First-principles data

When Nb3HfC4 in #221 is calculated with DFT-r2SCAN, the reflectivity at 450 nm is 35 %, the reflectivity at 550 nm is 36 %, the reflectivity at 633 nm is 43 % and the reflectivity at 650 nm is 45 %.

We ran r2SCAN+U on Os3MnLa5O16 in #2 and found that its K0 is 151 GPa.

We ran r2SCAN+rVV10 with HSE06 band edges on an Y interstitial in ZnY2Se4 spinel (at the allowed chemical potentials that minimize its formation energy) (remark: further charges may be stable) and found that its formation energy with the Fermi level at midgap is -0.97 eV.

When p-type carriers in wurtzite-stannite SnHgAg2Se4 is calculated with r2SCAN with spin–orbit coupling (remark: The undoped crystal's own electrons and holes change the coefficient by 10 μV/K or more up to 10¹⁹ per cm³ at 300 K, up to 10²⁰ at 600 K and up to 10²⁰ at 900 K, and the second set's often at heavier doping and lower temperature too. Those values, of which some even have their sign reversed, hang on the gap, and on giving electrons and holes the same relaxation time. r2SCAN usually makes a gap too narrow. HSE06 gives these bands a gap of 0.41 eV), the maximum PF/τ at room temperature is 5.2 ×10¹⁰ W/(m K² s), the maximum PF/τ at 600 K is 19 ×10¹⁰ W/(m K² s) and the maximum PF/τ at 900 K is 33 ×10¹⁰ W/(m K² s).

When γ-WO3 (uniaxially strained by -1% along [100]) is calculated with DFT-HSE06, the lowest ω_opt(Γ) (< 0 if imaginary) is 41.68 cm^-1.

We ran DFT-r2SCAN on Ge4Si in C2/m and found that its lattice parameter a is 20.65 Å, its b-axis length is 3.977 Å, its cell parameter along the c axis is 5.619 Å, its mass density is 4.766 g cm⁻³, its mean nearest-neighbor separation is 2.413 Å and its cell angle beta (conventional cell) is 105.8 degrees.

We ran DFT-r2SCAN on Gd10S19 in #86 and found that its electron mass m* in the basal (ab) plane is 0.37 mₑ and its me* along c is 0.75 mₑ.

We ran DFT-PBEsol on KScTe2 in R-3m and found that its K0 is 33 GPa.

We ran r2SCAN+rVV10 on Fd-3m Si(100) on I-42d ZnGeAs2(100), fit 2 (remark: this method missed its lab check) and found that its valence-band offset (Si minus ZnGeAs2) is -0.50 eV and its conduction-band offset (Si minus ZnGeAs2) is -0.35 eV.

When AgIr2La6 in #162 is calculated with DFT-r2SCAN, the net spin moment is 0.0 μ_B/atom.

We ran DFT-HSE06 on B4PBiSb2 in #160 and found that its lowest ω_opt(Γ) (< 0 if imaginary) is 69.20 cm^-1.

When neutral interstitial Xe in Ga4Cu3IrSr2 in #115 (simulation box of 30 atoms) is calculated with HISS, the near-Fermi-level density of states (DOS, window half-width ≈ 0.4 eV) is 0.318 states/eV per atom.

When Cu2Ge in #62 is calculated with DFT-r2SCAN, the CIELAB lightness is 87, the a* (CIELAB colour) is 2, the color parameter b* is 7 and the CIELAB chroma is 7.

We ran r2SCAN+rVV10 on MnCoSe2 in P-4m2 (remark: doubtful: it relaxed to a cell whose proportions differ from the given one's by over 8%) and found that its mean atomic volume is 22 A^3/atom.

When Tl5OCl2F in #36 is calculated with r2SCAN+rVV10, the mean atomic volume is 26 A^3/atom.

When beta-MnO2 in P42/mnm is calculated with r2SCAN+U, the mean force-constant self-term for Mn is 431 N/m and the mean force-constant self-term for O is 266 N/m.

We ran DFT-r2SCAN on SnAg2Mg3 in #123 and found that its partial DOS of Ag 4d states at EF per eV and Ag atom is 0.027, its partial DOS of Sn 5s states at EF per eV and Sn atom is 0.097 and its partial DOS of Sn 5p states at EF per eV and Sn atom is 0.51.

When TaTiSr2O6 in #14 is calculated with r2SCAN+U, the mass density is 6.53 g cm⁻³ and the energy relative to competing phases is -20 meV atom⁻¹.

We ran PBEsol+DMFT on Ti2NbVO8 in P2/m (+1.5% biaxial strain in the (001) plane) and found that its largest persistent d-electron local moment in the paramagnet is 1.920 μ_B and its max. instantaneous d moment is 2.156 μ_B.

When K2PbCl8 in C2/m is calculated with r2SCAN+rVV10, the ΔHf is -1.3 eV/atom.

We ran DFT-r2SCAN on SnZnP2O7 in #2 and found that its stiffness matrix element C24 is -17.6 GPa, its stiffness matrix element C25 is -0.3 GPa, its stiffness matrix element C26 is -6.6 GPa, its stiffness matrix element C34 is 13.5 GPa, its stiffness matrix element C35 is 6.0 GPa and its stiffness matrix element C36 is -4.3 GPa.

When MnRh6SiAs3 in P-6m2 is calculated with DFT-r2SCAN, the stiffness matrix element C11 is 310 GPa, the stiffness matrix element C12 is 155 GPa, the stiffness matrix element C13 is 161 GPa, the stiffness matrix element C33 is 254 GPa and the stiffness matrix element C44 is 58.9 GPa.

We ran r2SCAN+U+rVV10 on CoCuTl2O4 in #70 and found that its net spin moment is 0.0 μ_B/atom.

When ZnBaF4 in #36 is calculated with DFT-r2SCAN, the shear modulus μ is 27 GPa and the E is 71 GPa.

We ran DFT-r2SCAN on GaIrV4C2 in #187 and found that its partial DOS of V 3d states at EF per eV and V atom is 0.81, its partial DOS of Ir 5d states at EF per eV and Ir atom is 0.54, its partial DOS of Ga 4s states at EF per eV and Ga atom is 0.002, its partial DOS of Ga 4p states at EF per eV and Ga atom is 0.11 and its partial DOS of C 2p states at EF per eV and C atom is 0.028.

When Co3Pt in Pm-3m is calculated with DFT-r2SCAN, the unsigned on-site spin magnetic moment (Co, w/ SOC) is 2.12 μ_B, the unsigned on-site spin magnetic moment (Pt, w/ SOC) is 0.36 μ_B and the total spin moment (SOC included) is 6.38 μB per formula unit.

We ran DFT-r2SCAN on a neutral Sr vacancy in tetragonal SnSrO3 in #140 (μ_Sr at the Sr-rich limit) (remark: Another defect let the crystal relax to a form that is 4 meV per atom lower, so the crystal is unstable at 0 K) and found that its formation enthalpy is 10.0 eV.

When YRh2Sn in P4/mmm is calculated with DFT-r2SCAN, the mean atomic volume is 18 A^3/atom.

We ran r2SCAN+rVV10 on EuPb2P2 in R-3m and found that its Pb–P nearest-neighbor distance is 2.78 Å and its Eu–P nearest-neighbor distance is 2.97 Å.

We ran DFT-r2SCAN on ZrAg2MgSe4 in #121 and found that its mh* (harmonic average over directions) is 1.720 mₑ.

We ran r2SCAN+U on Cr2Ti4O11 in P-1 and found that its shear modulus μ is 110 GPa, its E is 279 GPa, its Poisson coefficient is 0.27, its mass density is 4.46 g cm⁻³, its hydrostatic bulk modulus is 198 GPa and its universal anisotropy factor AU is 0.52.

We ran DFT-r2SCAN on InCu2Au in #123 and found that its mean atomic volume is 15 A^3/atom.